## omega-phase Ti
r²SCAN results
heat capacity at constant pressure (T = 300 K): 24.0 J/(mol K)
specific heat capacity at room temperature: 0.501 J g⁻¹ K⁻¹
electronic part of the specific heat: 0.6 J/(mol K)
measured: Ti (phase not stated): heat capacity 25 J/(mol K) (293 K, labelled c_v in source)

## CoNi3Si8 (space group Pm-3m)
r²SCAN results
heat capacity at constant pressure (T = 300 K): 256 J/(mol K)
specific heat capacity at room temperature: 0.557 J g⁻¹ K⁻¹
electronic part of the specific heat: 1 J/(mol K)

## antiperovskite Sc3InN (space group Pm-3m)
r²SCAN results
heat capacity at constant pressure (T = 300 K): 112.0 J/(mol K)
specific heat capacity at room temperature: 0.425 J g⁻¹ K⁻¹
electronic part of the specific heat: 1.5 J/(mol K)

## anti-CdCl2-type Y2C
r²SCAN+rVV10 results
heat capacity at constant pressure (T = 300 K): 67.5 J/(mol K)
specific heat capacity at room temperature: 0.356 J g⁻¹ K⁻¹
electronic part of the specific heat: 0.9 J/(mol K)

## cubic Ti2Rh6B (space group Fm-3m)
r²SCAN results
heat capacity at constant pressure (T = 300 K): 206.1 J/(mol K)
specific heat capacity at room temperature: 0.285 J g⁻¹ K⁻¹
electronic part of the specific heat: 3.6 J/(mol K)

## CoNi4 (space group R-3m)
r²SCAN results
heat capacity at constant pressure (T = 300 K): 121.0 J/(mol K)
specific heat capacity at room temperature: 0.412 J g⁻¹ K⁻¹
electronic part of the specific heat: 4.0 J/(mol K)